Calculated properties

CsN<sub>4</sub>RbV<sub>2</sub> in F-43m was studied in SCAN (remark: doubtful: the cell and its end members may not have kept one structure), where its energy of mixing from RbVN2 and CsVN2 in the Fd-3m structure equals -2.250 meV/atom.